{"formula": "Nb4InGeN2", "sg": "P-6m2", "xc": "HSE06 hybrid DFT", "D(E) averaged from about 0.2 eV below to about 0.2 eV above EF [states/eV per atom]": 0.382}
{"formula": "PbTe", "sg": "P63/mmc", "case": "holes", "xc": "HSE06+SOC", "maximum PF/τ at 600 K [×10¹⁰ W/(m K² s)]": 84, "maximum PF/τ at 900 K [×10¹⁰ W/(m K² s)]": 130}
{"formula": "ZrSe2(0001) covered by ScGe(111)", "xc": "r2SCAN+rVV10", "remark": "this method failed a lab check: work of separation", "separation work [J m⁻²]": 0.72}
{"formula": "CaMg4Pd5", "sg": "P4/mmm, #123", "xc": "r2SCAN meta-GGA", "ε2^inter(0.5 eV)": 61, "ε2^inter(0.75 eV)": 33, "ε2^inter(1 eV)": 27, "ε2^inter(1.25 eV)": 14, "ε2^inter(1.5 eV)": 9.4, "ε2^inter(2 eV)": 9.3}
{"formula": "Mn3Ga2O8", "sg": "C2/m, #12", "xc": "r2SCAN+U", "elastic stiffness C44 [GPa]": 78.7, "elastic stiffness C55 [GPa]": 60.8, "elastic stiffness C66 [GPa]": 32.9, "elastic stiffness C15 [GPa]": 2.8, "elastic stiffness C25 [GPa]": -23.4, "elastic stiffness C35 [GPa]": -31.8}
{"formula": "Fe3Ni3Al2", "sg": "Pmmm, #47", "xc": "r2SCAN meta-GGA", "abs. cross section per particle volume (small sphere in water, 400–700 nm) [μm²/μm³]": 18, "abs. cross section per particle volume (small sphere in water, 700–1350 nm) [μm²/μm³]": 6.1}
{"formula": "ScZr2S", "sg": "P42/n, #86", "xc": "r2SCAN meta-GGA", "mass per unit volume [g/cc]": 5.59, "decomposition energy (negative if stable) [meV per atom]": 116, "cohesive energy [eV per atom]": 5.54, "density of states at the Fermi level [per eV per atom]": 0.71}
{"formula": "Sr2Ir2GeSi", "sg": "P4mm", "xc": "TPSS", "D(E) averaged from about 0.2 eV below to about 0.2 eV above EF [states/eV per atom]": 0.529}
{"formula": "Ti6Al2N", "sg": "Fm-3m, #225", "case": "hafnium at the titanium position, 1 in every 24 substituted", "xc": "GGA-PBEsol", "D(E) averaged from about 0.4 eV below to about 0.4 eV above EF [states/eV per atom]": 1.045}
{"formula": "Mg4Ru2GeSi", "sg": "P-6m2", "xc": "r2SCAN meta-GGA", "reflectivity for light of wavelength 450 nm [%]": 43, "reflectivity for light of wavelength 550 nm [%]": 48, "reflectivity for light of wavelength 633 nm [%]": 52, "reflectivity for light of wavelength 650 nm [%]": 53}
{"formula": "LaCuSb", "sg": "P-6m2, #187", "xc": "r2SCAN meta-GGA", "worst-axis ρ0λ [×10⁻¹⁶ Ω m²]": 18.9}
{"formula": "SrCrTi(PO4)3", "sg": "R3c, #161", "xc": "r2SCAN+U", "Sr-site Vzz [×10²¹ V/m²]": -14.2, "Sr quadrupolar asymmetry parameter ηQ": 0.00, "unsigned quadrupole coupling constant (QCC) of Sr [MHz]": 105, "highest ν_NQR(Sr) [MHz]": 17.4, "Cr-site Vzz [×10²¹ V/m²]": 0.27, "Cr quadrupolar asymmetry parameter ηQ": 0.00}
{"formula": "La2NiPd3As4", "sg": "P-4m2, #115", "xc": "r2SCAN meta-GGA", "reflectivity for light of wavelength 450 nm [%]": 45, "reflectivity for light of wavelength 550 nm [%]": 45, "reflectivity for light of wavelength 633 nm [%]": 43, "reflectivity for light of wavelength 650 nm [%]": 43}
{"formula": "AgGaTeSe", "sg": "Cc", "case": "Ga on Ag's site", "xc": "r2SCAN+rVV10 with HSE06 band edges", "remark": "further charges may be stable", "(2+/0) charge transition level above the VBM [eV]": 0.72, "(2+/0) charge transition level below the CBM [eV]": 0.57}
{"formula": "NiCu9Au2", "sg": "P-1, #2", "xc": "r2SCAN meta-GGA", "formation enthalpy [eV per atom]": 0.00}
{"formula": "LaScCu2Ga2", "sg": "P-3m1", "case": "at 3 GPa", "xc": "GGA-PBEsol", "frequency of the lowest Γ-point optical mode (negative values denote imaginary frequencies) [cm^-1]": 81.11}
{"formula": "La2Pt3", "sg": "Fdd2, #43", "xc": "r2SCAN meta-GGA", "absorptive part ε2 of the interband dielectric function averaged from 800 to 2500 nm": 42}
{"formula": "SrCuScSe3", "sg": "P21/m, #11", "case": "fluorine at the selenium position, 2e position (0.55, 0.25, 0.84), grown under conditions most conducive to this defect", "xc": "r2SCAN with HSE06 band edges", "formation energy for EF in the middle of the band gap [eV]": 1.69}
{"formula": "SrInNbO5", "sg": "C2/c, #15", "xc": "r2SCAN meta-GGA", "electron effective mass [m₀]": 0.63}
{"formula": "In3AsSb2", "sg": "P-4m2, #115", "xc": "r2SCAN meta-GGA", "frequency of the lowest Γ-point optical mode (negative values denote imaginary frequencies) [cm^-1]": 33.20, "average lattice thermal conductivity at room temperature [W/mK]": 10.55, "in-plane (⊥ c) lattice thermal conductivity at room temperature [W/mK]": 11.43, "lattice contribution to the c-axis thermal conductivity at room temperature [W/mK]": 8.801, "average κL at room temperature (isotopically pure) [W/mK]": 10.59}
{"formula": "MgNi4O8", "sg": "R-3m, #166", "case": "neutral native oxygen interstitial, 26-atom supercell", "xc": "r2SCAN meta-GGA", "max. displacement of host atoms [Å]": 0.121}
{"formula": "MnSnO4", "sg": "I41md, #109", "xc": "r2SCAN+U", "energy separation to the next valence band of the same spin [eV]": 0.29}
{"formula": "Pd4AgAu", "sg": "P2/c", "xc": "r2SCAN meta-GGA", "worst-axis ρ0λ [×10⁻¹⁶ Ω m²]": 13.9, "current spin polarization [%]": 27}
{"formula": "In2SnI2Br2", "sg": "C2/m, #12", "xc": "r2SCAN+rVV10", "electron effective mass [m₀]": 0.55}